Calculations on U2Zr (P6/mmm) with PET-OMat-S (machine-learned potential) yield a volume of 21.0 Å³ per atom.

Calculations on Hf2N2Te (Immm, orthorhombic) with DFT (r2SCAN) yield a volume of 19.1 Å³ per atom.

Calculations on In6Sn5 (C2/m, monoclinic) with DFT (r2SCAN) yield a volume of 27.6 Å³ per atom.

Calculations on Mg2Tl (P-62m, hexagonal) with DFT (r2SCAN) yield a volume of 23.0 Å³ per atom.